First-principles data

## zinc-blende mercuric selenide [F-43m]
r2SCAN+rVV10 results
formation energy from the elements: -0.2 eV/atom
experiment: formation enthalpy = -10.4 kcal/mol, or -0.225 eV/atom (298 K)

## Hf0.25Rh0.75Sn [P213], randomly mixed alloy
r²SCAN results
formation energy from the elements: -0.4 eV/atom

## Ga6AuCa [P4/mmm]
optB86b-vdW results
remark: doubtful: it includes the strain energy of another functional's geometry
formation energy from the elements: -0.3 eV/atom

## MnIr0.25Pt0.75 [P4/mmm], randomly mixed alloy
r²SCAN results
formation energy from the elements: -0.7 eV/atom